We ran r2SCAN on RuAl6 (Cmcm) and found that its G is 67 GPa.

When CoRh2IrAl4 (R-3m) is calculated with r2SCAN, the G is 101 GPa, the E-modulus is 261 GPa, the Poisson's ratio ν is 0.29, the mass per unit volume is 9.06 g cm⁻³, the hydrostatic bulk modulus is 205 GPa and the Ranganathan–Ostoja-Starzewski anisotropy index is 0.59.

When CuGe10MoTe8Se4 (P3m1) is calculated with r2SCAN+rVV10, the G is 24 GPa and the E-modulus is 61 GPa.

When Y3Mg3CuZn2 (P-62m) is calculated with r2SCAN, the G is 31.6 GPa, the E-modulus is 80.7 GPa, the Poisson's ratio ν is 0.28, the mass per unit volume is 4.43 g cm⁻³, the hydrostatic bulk modulus is 60.6 GPa and the Ranganathan–Ostoja-Starzewski anisotropy index is 1.8.

When ferrosilite (ferrous metasilicate) (Pbca) is calculated with r2SCAN+U, the G is 54 GPa and the E-modulus is 136 GPa. Measurements on FeSiO3 (Pbca) find a shear modulus of 52 GPa (ferrosilite (orthorhombic pyroxene), single crystal, 298 K, isotropic average).

We ran r2SCAN on TiNbSi (P-62m) and found that its G is 97.1 GPa, its E-modulus is 246 GPa, its Poisson's ratio ν is 0.27, its mass per unit volume is 5.90 g cm⁻³, its hydrostatic bulk modulus is 178 GPa and its Ranganathan–Ostoja-Starzewski anisotropy index is 0.12.

We ran r2SCAN+rVV10 on Li2BaS2 (I4/mmm) and found that its G is 31 GPa and its E-modulus is 77 GPa.

We ran r2SCAN+rVV10 on C24H26Co (P-1) and found that its G is 4.9 GPa, its E-modulus is 12.7 GPa, its Poisson's ratio ν is 0.29, its mass per unit volume is 1.35 g cm⁻³, its hydrostatic bulk modulus is 9.4 GPa and its Ranganathan–Ostoja-Starzewski anisotropy index is 1.9.

We ran r2SCAN on MnAl2SeS3 (P1) and found that its G is 23.4 GPa, its E-modulus is 59.6 GPa, its Poisson's ratio ν is 0.27, its mass per unit volume is 2.98 g cm⁻³, its hydrostatic bulk modulus is 43.3 GPa and its Ranganathan–Ostoja-Starzewski anisotropy index is 1.2.

We ran r2SCAN+rVV10 on MgCdTeSe (R3m) and found that its G is 15 GPa and its E-modulus is 40 GPa.

We ran r2SCAN on Zr2PtGe2 (C2/m) and found that its G is 69.2 GPa, its E-modulus is 181 GPa, its Poisson's ratio ν is 0.31, its mass per unit volume is 9.57 g cm⁻³, its hydrostatic bulk modulus is 154 GPa and its Ranganathan–Ostoja-Starzewski anisotropy index is 0.38.

When Tm(HCO2)3 (R3m) is calculated with r2SCAN, the G is 41.0 GPa, the E-modulus is 108 GPa, the Poisson's ratio ν is 0.32, the mass per unit volume is 4.26 g cm⁻³, the hydrostatic bulk modulus is 97.9 GPa and the Ranganathan–Ostoja-Starzewski anisotropy index is 0.27.

We ran r2SCAN on Y3IrAu2 (P4/mmm) and found that its G is 33.0 GPa, its E-modulus is 89.8 GPa, its Poisson's ratio ν is 0.36, its mass per unit volume is 10.7 g cm⁻³, its hydrostatic bulk modulus is 106 GPa and its Ranganathan–Ostoja-Starzewski anisotropy index is 0.31.

We ran r2SCAN+rVV10 on MgZnGe2As4 (I-4) and found that its G is 35 GPa and its E-modulus is 89 GPa.

When strontium sulfite (Pnma) is calculated with r2SCAN, the G is 35.4 GPa, the E-modulus is 89.4 GPa, the Poisson's ratio ν is 0.26, the mass per unit volume is 3.94 g cm⁻³, the hydrostatic bulk modulus is 61.6 GPa and the Ranganathan–Ostoja-Starzewski anisotropy index is 0.32. In experiments on SrSO3 (orthorhombic), the density is 3.9 g/cm³.

We ran r2SCAN on NaLi3GeO4 (I41/a) and found that its G is 34.0 GPa, its E-modulus is 86.9 GPa, its Poisson's ratio ν is 0.28, its mass per unit volume is 3.10 g cm⁻³, its hydrostatic bulk modulus is 64.9 GPa and its Ranganathan–Ostoja-Starzewski anisotropy index is 0.75.

When Y2NbRuSi2 (P-4m2) is calculated with r2SCAN, the G is 49.1 GPa, the E-modulus is 128 GPa, the Poisson's ratio ν is 0.31, the mass per unit volume is 6.01 g cm⁻³, the hydrostatic bulk modulus is 109 GPa and the Ranganathan–Ostoja-Starzewski anisotropy index is 0.70.

We ran r2SCAN+rVV10 on Sb2Se2S (Pnma) and found that its G is 14 GPa and its E-modulus is 35 GPa.

We ran r2SCAN on LaCo2Al9 (P6/mmm) and found that its G is 59.7 GPa, its E-modulus is 149 GPa, its Poisson's ratio ν is 0.25, its mass per unit volume is 4.06 g cm⁻³, its hydrostatic bulk modulus is 100 GPa and its Ranganathan–Ostoja-Starzewski anisotropy index is 0.34.

We ran r2SCAN on Y3Au4Zn2 (Amm2) and found that its G is 30.2 GPa, its E-modulus is 82.3 GPa, its Poisson's ratio ν is 0.36, its mass per unit volume is 10.5 g cm⁻³, its hydrostatic bulk modulus is 98.3 GPa and its Ranganathan–Ostoja-Starzewski anisotropy index is 0.50.

We ran PBEsol on VCoB (P-62m) and found that its G is 156 GPa and its E-modulus is 398 GPa.

When Nd3CuGa3 (C2/m) is calculated with r2SCAN, the G is 31 GPa and the E-modulus is 80 GPa.

We ran r2SCAN+rVV10 on AuAsS (Pca21) and found that its G is 21.0 GPa, its E-modulus is 54.9 GPa, its Poisson's ratio ν is 0.30, its mass per unit volume is 7.70 g cm⁻³, its hydrostatic bulk modulus is 35.3 GPa and its Ranganathan–Ostoja-Starzewski anisotropy index is 8.3.

When Mg3Al2C2S2 (P-3m1) is calculated with r2SCAN+rVV10, the G is 70 GPa and the E-modulus is 173 GPa.